## MoZnB$_{4}$ [Immm]
PBEsol results
longitudinal speed of sound in a polycrystal: 7.933 km/s
transverse speed of sound in a polycrystal: 4.277 km/s
elastic Debye temperature: 690.8 K

## Zr$_{3}$TaW$_{8}$ [P3m1]
PBEsol results
longitudinal speed of sound in a polycrystal: 4.870 km/s
transverse speed of sound in a polycrystal: 2.428 km/s
elastic Debye temperature: 310.2 K

## VMoNi10 [P-1]
PBEsol results
longitudinal speed of sound in a polycrystal: 6.396 km/s
transverse speed of sound in a polycrystal: 3.342 km/s
elastic Debye temperature: 502.7 K

## Ba$_{2}$LaAuO$_{6}$ [Fm$\bar{3}$m]
PET-MAD-S 1.6+D3(BJ) (machine-learned potential) results
longitudinal speed of sound in a polycrystal: 4.963 km/s
transverse speed of sound in a polycrystal: 2.542 km/s
elastic Debye temperature: 337.5 K

## MoAu5 [Cmmm], on the lattice of MoRh5
PBEsol results
longitudinal speed of sound in a polycrystal: 5.177 km/s
transverse speed of sound in a polycrystal: 1.761 km/s
elastic Debye temperature: 248.9 K

## W2Ru2CuNi3 [Fmmm]
PBEsol results
longitudinal speed of sound in a polycrystal: 5.711 km/s
transverse speed of sound in a polycrystal: 2.959 km/s
elastic Debye temperature: 424.6 K

## TaZnAl$_{2}$ [P4/mmm]
BLYP results
longitudinal speed of sound in a polycrystal: 4.939 km/s
transverse speed of sound in a polycrystal: 2.720 km/s
elastic Debye temperature: 356.4 K